According to PBE, MnCoAl2 (space group P4/mmm) has a magnetic moment of 1.51 μB per formula unit.